Computed values

Ti4AlC2Se (P-6m2, #187), on the lattice of Ti4GaC2Se / HSE06 / calculated E_gap 0.00 eV
MgV2Pd8 (C2/m) / r2SCAN / plasma frequency ωp 2.20 eV / vF,rms 1.91 ×10⁵ m/s / ρ0 × λ 21.5 ×10⁻¹⁶ Ω m² / lowest plasma frequency ωp 2.09 eV / highest plasma frequency ωp in any direction 2.33 eV / product of bulk resistivity and mean free path (ρ0λ) along the optimal axis 18.9 ×10⁻¹⁶ Ω m²
Pb2OSe (I-42d, #122) / PBEsol / lowest zone-center optical phonon frequency (negative if imaginary) -85.68 1/cm
Mg4Pt2PdIn (R-3m, #166) / HISS / density of states within about 0.2 eV of the Fermi energy 0.271 states/eV per atom
Ga4N3As (Pm, #6), neutral point defect V_Ga (site 2 of 4), 32-atom cell, from the pure elements / PET-OMAD-S (machine-learned potential) (remark: doubtful: the cell isn't fully relaxed) / formation energy 2.32 eV
MgAl2S4 (Pnma), S on Al's site, site 4c at 0.41 0.25 0.91 / r2SCAN with HSE06 band edges / ZPL (e⁻ capture at q = 0) 1.99 eV / dFC (electron capture, initial charge state 0) 0.56 eV / mean phonon energy of the q → q − 1 electron-capture transition with q = 0 38 meV / lower bound on the HR factor for electron capture at charge 0 14.7 / classical nonradiative multiphonon (NMP) barrier for electron capture in charge state 0 0.91 eV / emission maximum assuming radiative electron capture by a center of charge 0 1.43 eV
CsCl-type MgLa / r2SCAN / density of states within about 0.2 eV of the Fermi energy 1.032 states/eV per atom / mean magnitude of the group velocity on the Fermi surface 3.534 10⁵ m/s / polarization-averaged intraband plasma energy 3.589 eV / orientation-averaged ρλ product 15.94 10⁻¹⁶ Ω m²
ScZn2Sn2 (Cmcm, #63) / r2SCAN / L* value 84 / color coordinate a* 0.00 / CIELAB b* -2 / chroma C* 2
MgBeSi2As4 (I-4) / r2SCAN / frequency of the strongest Raman-active phonon 187 1/cm / area percentage of the strongest Raman peak 26 / absolute Raman efficiency of the dominant peak 2000 ×10⁻⁹ per cm per sr / total Raman scattering efficiency 7400 ×10⁻⁹ per cm per sr / average electronic permittivity εel 9.40
CuNb13O33 (C2/m), interstitial Cu / DD-RSH-CAM (remark: By its imaginary polar vibration the perfect crystal would distort at 0 K, and these numbers are for the undistorted form) / (3+/2+) level relative to the valence band maximum 0.06 eV / (3+/2+) level's depth below the conduction band minimum 2.96 eV
LaCrOS2 (Pnma) / r2SCAN / saturation magnetisation μ_0M_s 0.40 T
SbICl4 (P1, #1) / r2SCAN+rVV10 shifted to the HSE06 gap / refractive index at 589 nm in a direction 3° from the a axis 1.31 / principal index of refraction at λ = 589 nm with vibration direction 42° from c 1.84 / principal refractive index at 589 nm (52° from b) 1.90